## Ag₂CuAlSe₄ (I4̄), +1.2% uniaxial strain along [001]
r2SCAN results
V/N: 23.8 A^3/atom

## AgVO₂(SeO₃) (Pbcm)
r2SCAN results
m*_h,a: 1.1 m0
c-axis hole mass m_h,c: 14 m0
hole mass along the b-axis: 35 m0

## Hf₆Mn₃NiIr₂ (Immm)
mBEEF results
density of states N(E) averaged over approximately E_F ± 0.4 eV: 0.377 states/eV per atom
spin polarization P close to the Fermi level: 16.71 %
largest on-site spin moment: 0.889 Bohr magnetons

## NaNbO₂ (P6₃/mmc), at 300 K
r2SCAN results
third-order force as a percentage of the second-order force for classical thermal displacements: 12
4ph percentage of the scattering rate of heat-carrying modes: 6
percentage contribution of tunneling to thermal conductivity: 0.00

## RbNa3Li12Si4O16 (I4/m), at 600 K
r2SCAN results
phonon thermal conductivity in the a direction inside one 100 nm grain: 1.5 W m-1 K-1
intragrain lattice thermal conductivity along b for a grain size of 100 nm: 1.5 W m-1 K-1
c-axis lattice thermal conductivity of a single 100 nm grain: 1.8 W m-1 K-1

## HgCd₂S₃ (Cc)
HSE06+SOC results
n_i(900 K): 3e+15 cm^-3

## Zr₂RhGe (Pmc2₁)
r2SCAN results
mean imaginary part of the interband dielectric function from 800 to 2500 nm: 39

## In₂Ta₃Se₆ (P6̄m2)
r2SCAN+rVV10 results
imaginary dielectric function ε_2 (interband only) at 3 eV: 11
imaginary dielectric function ε_2 (interband only) at 5 eV: 14

## NaFeAmWO₆ (P2₁)
r2SCAN+U results
energy above the hull (EAH): 7 meV atom⁻¹
density: 8.32 g/cm^3

## Cd₂Ge₇O₁₆ (P4̄b2)
r2SCAN results
energy above the hull (EAH): 12 meV atom⁻¹
cohesive energy per atom: 4.73 eV/atom
density: 5.54 g/cm^3
measured: density 5.6 g/cm³

## wurtzite zinc(II) sulfide (P6₃mc), point defect Zn_S
r2SCAN with HSE06 band edges results
ε(2+/1+) − E_v: 1.79 eV
E_c − ε(2+/1+): 1.65 eV
ε(1+/0) − E_v: 1.96 eV
donor ionization energy (1+/0): 1.48 eV
acceptor ionization energy (0/1−): 2.72 eV
E_c − ε(0/1−): 0.72 eV

## Mg3BN3 (P63/mmc), interstitial Br
r2SCAN results
change in cell volume induced by one extra bromine atom: 26.6 Å3
total magnetic moment of the cell with one extra Br atom relative to the pristine cell: 1 Bohr magnetons

## Ti2AgCu (P4mm)
RPA@r2SCAN results
formation energy from the elements: -0.08 eV/atom

## CuAg₃Ge₂S₄Te₂ (P1)
HSE06 results
calculated electronic band gap: 1.02 eV

## V6WRu5 (Cmmm)
r2SCAN results
W-site V_zz: -3.54 ×10²¹ V/m²
W quadrupolar asymmetry parameter η_Q: 0.41

## ScTi₂ (Cmcm)
r2SCAN results
Sc-site V_zz: -1.33 ×10²¹ V/m²
Sc quadrupolar asymmetry parameter η_Q: 0.67
abs(C_Q) for Sc: 7.10 MHz
Sc NQR frequency ν_NQR (highest line): 1.45 MHz

## YZnAsO (R3̄m), at 300 K
r2SCAN results
κ_lat: 5.4 W m-1 K-1
k_L (no isotope scattering): 5.4 W m-1 K-1
polycrystalline lattice thermal conductivity (100 nm grain size): 3.4 W m-1 K-1
lattice thermal diffusivity (D_lat): 2.5 mm²/s
volumetric specific heat at constant volume: 2.15 MJ/(m³ K)
heat-capacity-weighted phonon–phonon linewidth in per cent of frequency: 2.7

## LiBi (Cmcm), no spin
optB86b-vdW results
density: 6.97 g/cm^3
N(E_F): 0.293 per eV per atom
measured: LiBi (tetragonal, P4/mmm): density 7.43 g/cm³ (X-ray)

## Cs₄U₃Mo₃O₂₀ (P1)
r2SCAN shifted to the HSE06 gap+SOC results
589 nm refractive index for polarization 23° off the c-axis: 1.88
n(589 nm) at 24° from the b axis: 1.89
n (λ = 589 nm, E at 27° to a): 1.92

## tetragonal strontium dicarbide, free carriers (electrons)
HSE06+SOC results
Seebeck coefficient (1e+18 cm⁻³ doping, 600 K): -564 uV/K
Seebeck coefficient (1e+19 cm⁻³ doping, 600 K): -366 uV/K
Seebeck coefficient (1e+20 cm⁻³ doping, 600 K): -180 uV/K
Seebeck coefficient (1e+21 cm⁻³ doping, 600 K): -52 uV/K

## a-Al₂O₃ covered by crystalline Hf₃Nb, interfacial oxygen 4.5 nm⁻²
r2SCAN with HSE06 band edges results
remark: a learned potential made the glass; doubtful
Φ_Bp: 4.714 eV

## K₅H₃S₅O₁₄ (C2/m)
r2SCAN results
elastic constant C46: 2.5 GPa

## orthorhombic bismuth tantalate, point defect Sm_Bi, in the growth that favours it most
r2SCAN with HSE06 band edges results
formation energy in the 0 charge state with the Fermi level at the valence band maximum: 0.85 eV

## Ge₃WN₄ (P6₃/mmc)
r2SCAN results
density: 6.47 g/cm^3
energy above the convex hull of competing phases: 107 meV atom⁻¹
cohesive energy per atom: 5.00 eV/atom
N(E_F): 0.08 per eV per atom